DFT results

We ran DFT-r2SCAN on Ru<sub>63</sub>Pt in Fmm2, No. 42 and found that its volumetric mass density is 12.60 g cm⁻³, its ΔE vs. competing phases is 2 meV/atom, its atomization energy per atom is 6.29 eV per atom and its density of states at the Fermi level is 0.73 per eV per atom.

We ran DFT-r2SCAN on Sr<sub>2</sub>CuWO<sub>6</sub> in C2/m, No. 12 and found that its volumetric mass density is 6.88 g cm⁻³.

We ran DFT-r2SCAN on Rb<sub>3</sub>Y<sub>2</sub>ScSe<sub>2</sub>S<sub>4</sub> in P-3m1, No. 164 and found that its volumetric mass density is 3.85 g cm⁻³, its ΔE vs. competing phases is 6 meV/atom and its atomization energy per atom is 4.67 eV per atom.

When HfTi<sub>2</sub>GeC<sub>4</sub> in P3m1, No. 156 is calculated with DFT-r2SCAN, the volumetric mass density is 6.095 g cm⁻³, the average nearest-neighbor distance ⟨d<sub>NN</sub>⟩ is 2.025 Å, the a-axis length is 3.412 Å, the c-axis lattice parameter is 10.67 Å and the average of the 4 shortest interatomic distances from the Ge site is 2.034 Å.